formula & space group & theory & result \\
\hline
orthorhombic Mg$_3$Ir$_4$Ge$_4$ & Immm, orthorhombic & DFT (r2SCAN) & distance to the convex hull 100 meV per atom; cohesive energy of the solid 4.87 eV atom⁻¹; Fermi-level density of states 0.26 per eV per atom; unenhanced Sommerfeld coefficient γ 6.7 mJ/(mol K²); ρ 10.7 g/cm³; formation energy per atom including spin-orbit coupling -0.381 eV atom⁻¹ \\
trigonal Ti$_6$In$_2$N & P$\bar{3}$m1, trigonal & DFT (r2SCAN) & distance to the convex hull 0.0 meV per atom; cohesive energy of the solid 4.85 eV atom⁻¹; Fermi-level density of states 0.59 per eV per atom; unenhanced Sommerfeld coefficient γ 12.51 mJ/(mol K²); ρ 6.00 g/cm³ \\
MnSiON & Pca21 & DFT (r2SCAN) & distance to the convex hull 548 meV per atom; cohesive energy of the solid 4.99 eV atom⁻¹; Fermi-level density of states 0.03 per eV per atom; unenhanced Sommerfeld coefficient γ 0.32 mJ/(mol K²); ρ 4.19 g/cm³ \\
La4CoIr & Cmmm & DFT (r2SCAN) & distance to the convex hull 60 meV per atom; cohesive energy of the solid 4.92 eV atom⁻¹; Fermi-level density of states 0.74 per eV per atom; unenhanced Sommerfeld coefficient γ 10.50 mJ/(mol K²); ρ 6.94 g/cm³; formation energy per atom including spin-orbit coupling -0.308 eV atom⁻¹ \\